crystal; theory; result
1L-Mo0.75W0.25S2/1L-PtSe2; HSE06 with r2SCAN's spin-orbit shift; "calculated E_g(PtSe2) 1.741 eV; calculated E_g(Mo0.75W0.25S2) 2.064 eV"
1L-SnS/1L-PtTeSe; HSE06 with r2SCAN's spin-orbit shift; "calculated E_g(PtTeSe) 1.13 eV; calculated E_g(SnS) 2.13 eV"
1L-PtS2/1L-BiOI; HSE06 with r2SCAN's spin-orbit shift; "calculated E_g(BiOI) 2.01 eV; calculated E_g(PtS2) 2.62 eV"
1L-InOCl/1L-GeS; HSE06 with r2SCAN's spin-orbit shift; "calculated E_g(GeS) 2.38 eV; calculated E_g(InOCl) 4.25 eV"
1L-In2Se3-oct/1L-PdS2; HSE06 with r2SCAN's spin-orbit shift; "calculated E_g(PdS2) 2.21 eV; calculated E_g(In2Se3-oct) 1.50 eV"
1L-PtSSe/1L-PbFI; HSE06 with r2SCAN's spin-orbit shift; "calculated E_g(PbFI) 2.774 eV; calculated E_g(PtSSe) 2.111 eV"
YOBr on Mo0.5W0.5S2; HSE06 with r2SCAN's spin-orbit shift; "calculated E_g(Mo0.5W0.5S2) 2.05 eV; calculated E_g(YOBr) 5.89 eV"
In2Se3-tet on MgPSe3; HSE06 with r2SCAN's spin-orbit shift; "calculated E_g(MgPSe3) 3.039 eV; calculated E_g(In2Se3-tet) 1.504 eV"
1L-InSe/1L-CdPSe3; HSE06 with r2SCAN's spin-orbit shift; "calculated E_g(CdPSe3) 2.368 eV; calculated E_g(InSe) 2.388 eV"